Simulation summary

compound  symmetry  system  functional  result
monoclinic TaFeLaBaO6  #8  on the lattice of BaLaFeBiO6  r2SCAN meta-GGA  largest spin moment on one atom 3.659 μB
orthorhombic Al5Ti3  #47  -  r2SCAN meta-GGA  formation energy -0.46 eV/atom
tetragonal CrV7  #139  -  r2SCAN meta-GGA  interband ε2 (0.5 eV) 82; interband ε2 (0.75 eV) 22; interband ε2 (1 eV) 14; interband ε2 (1.25 eV) 14; interband ε2 (1.5 eV) 17; interband ε2 (2 eV) 23
orthorhombic FeNiRb2S4  #70  -  r2SCAN+rVV10  site moments (Ni) -1.13 μB; site moments (Fe) 3.11 μB
Ca2Ni5Cu5  Pmmm  -  r2SCAN meta-GGA  formation energy -0.10 eV/atom
Y6CS5  C2/m  -  r2SCAN meta-GGA  reflectance (450 nm) 18 %; reflectance (550 nm) 17 %; reflectance (633 nm) 58 %; reflectance (650 nm) 63 %
orthorhombic Mg2AgF5  #63  -  r2SCAN meta-GGA  energy above hull 51 meV/atom; cohesive energy 4.46 eV/atom; density 4.22 g/cm³
rhombohedral Ga2O3 (0001) with a ScAlO3 (110) overlayer  -  -  r2SCAN+rVV10  work of separation 2.01 J/m²; shortest distance across 1.90 Å; interface dipole -0.88 eV
γ-TeO2  P212121  -  r2SCAN meta-GGA  nearest neighbours (Te–O) 1.86 Å
amorphous Si44Sr44Al12 oxide  -  -  a learned potential  density 3.431 g/cm³; number density 66.117 atoms/nm³; mean coordination of the cations 5.284
monoclinic TiSr2F7  #14  -  HSE06 hybrid DFT  sizes of the largest moments within atomic spheres (Ti) 0.73 μB
C13H15ClN2O4  P-1  -  r2SCAN+rVV10 shifted to the HSE06 gap  refractive index at 589 nm (at 42° from a) 1.55; refractive index at 589 nm (at 41° from b) 1.85; refractive index at 589 nm (at 50° from a) 2.61